Simulation summary

ZrMo2O8 (C2/m), Zr on Mo's site, in the growth that favours it most by r2SCAN+rVV10 with HSE06 band edges → ΔE_f(q = +1) with the Fermi energy at the VBM 2.79 eV, ΔE_f(q = -1) with the Fermi energy at the VBM 6.36 eV
monoclinic magnesium zinc telluride Mg2ZnTe3 (Cc), N-on-Te substitution (N_Te), Wyckoff site 4a, (x, y, z) = (0.38, 0.24, 0.62), atomic chemical potentials minimizing the defect formation energy by r2SCAN+rVV10 with HSE06 band edges (remark: further charges may be stable) → ΔE_f(q = 0) with the Fermi energy at the VBM 2.48 eV, ΔE_f(q = -1) with the Fermi energy at the VBM 2.83 eV
gamma-Y2Si2O7 (P21/c), Zr on Y's site, in the growth that favours it most by r2SCAN with HSE06 band edges → ΔE_f(q = +1) with the Fermi energy at the VBM -3.72 eV, ΔE_f(q = 0) with the Fermi energy at the VBM 1.59 eV, ΔE_f(q = -1) with the Fermi energy at the VBM 8.08 eV
Ta9VO25 (I-4), Cl on O's site, site 8g at 0.06 0.43 0.49, in the growth that favours it most by r2SCAN with HSE06 band edges → ΔE_f(q = +1) with the Fermi energy at the VBM -1.65 eV, ΔE_f(q = 0) with the Fermi energy at the VBM 1.29 eV, ΔE_f(q = -1) with the Fermi energy at the VBM 4.98 eV
orthorhombic BaGe2, In-on-Ge substitution (In_Ge), 4c site (0.42, 0.25, 0.59), most favorable growth conditions for this defect by r2SCAN with HSE06 band edges → ΔE_f(q = -1) with the Fermi energy at the VBM 1.15 eV
rhombohedral thallium bismuth telluride TlBiTe2 (R-3m), vacancy on the Bi sublattice (V_Bi), defect formation energy minimized over growth conditions by r2SCAN+rVV10 with HSE06 band edges (remark: further charges may be stable) → ΔE_f(q = +1) with the Fermi energy at the VBM 1.08 eV, ΔE_f(q = -3) with the Fermi energy at the VBM 1.50 eV
rhombohedral indium aluminum antimonide InAlSb2 (R3m), vacancy on the Sb sublattice (V_Sb), Wyckoff site 3a, (x, y, z) = (0, 0, 0.62), atomic chemical potentials minimizing the defect formation energy by r2SCAN+rVV10 with HSE06 band edges (remark: further charges may be stable) → ΔE_f(q = +1) with the Fermi energy at the VBM 1.71 eV, ΔE_f(q = 0) with the Fermi energy at the VBM 1.85 eV, ΔE_f(q = -1) with the Fermi energy at the VBM 2.20 eV, ΔE_f(q = -2) with the Fermi energy at the VBM 3.17 eV, ΔE_f(q = -3) with the Fermi energy at the VBM 4.23 eV
ZrP2S6 (P42/m), Br on S's site, site 8k at 0.21 0.31 0.18, in the growth that favours it most by r2SCAN with HSE06 band edges → ΔE_f(q = +1) with the Fermi energy at the VBM -0.12 eV, ΔE_f(q = -1) with the Fermi energy at the VBM 3.44 eV
clinoenstatite (MgSiO3), Ni-on-Mg substitution (Ni_Mg), 4e site at (0.25, 0.65, 0.47), most favorable growth conditions for the defect by r2SCAN with HSE06 band edges (remark: further charges may be stable) → ΔE_f(q = 0) with the Fermi energy at the VBM 0.21 eV, ΔE_f(q = -1) with the Fermi energy at the VBM 6.55 eV, ΔE_f(q = -2) with the Fermi energy at the VBM 12.88 eV
chalcopyrite AgGaSe2 (I-42d), Ga-on-Ag antisite defect (Ga_Ag), defect formation energy minimized over growth conditions by r2SCAN+rVV10 with HSE06 band edges (remark: further charges may be stable) → ΔE_f(q = +2) with the Fermi energy at the VBM -0.37 eV, ΔE_f(q = +1) with the Fermi energy at the VBM 0.59 eV, ΔE_f(q = 0) with the Fermi energy at the VBM 1.58 eV
tetragonal Be1 N4 Si2 Zn1 (I-4), Li-on-Zn substitution (Li_Zn), defect formation energy minimized over growth conditions by r2SCAN with HSE06 band edges (remark: further charges may be stable) → ΔE_f(q = 0) with the Fermi energy at the VBM 2.38 eV, ΔE_f(q = -1) with the Fermi energy at the VBM 3.41 eV
Hg2Ge2AsP3 (C2), La on Hg's site, in the growth that favours it most by r2SCAN with HSE06 band edges → ΔE_f(q = +1) with the Fermi energy at the VBM 1.71 eV, ΔE_f(q = 0) with the Fermi energy at the VBM 2.19 eV